Computed values

r²SCAN run on Ba₂CaAu₄Sn₃ (P-4m2, no. 115) finished: main component Vzz of the EFG tensor at Ba = 4.22 ×10²¹ V/m², EFG asymmetry parameter η at the Ba site = 0.56, abs(CQ) for Ba = 24.1 MHz, highest-frequency Ba NQR line = 12.6 MHz, main component Vzz of the EFG tensor at Ca = 3.66 ×10²¹ V/m², EFG asymmetry parameter η at the Ca site = 0.00
r²SCAN run on Zr₂Ti₃In₃ (Immm, no. 71) finished: mean atoms-in-molecules (AIM) basin volume for Zr = 19.6 Å3, mean atoms-in-molecules (AIM) basin volume for Ti = 15.0 Å3, mean atoms-in-molecules (AIM) basin volume for In = 26.2 Å3
r2SCAN+rVV10 with HSE06 band edges run on BN on MoSe2 (remark: this method failed a lab check: barrier for holes) finished: valence band offset ΔEv (positive if lower in BN) = 1.10 eV
r²SCAN run on ZrNbN (P4/nmm, no. 129) finished: formation enthalpy = -1.26 eV per atom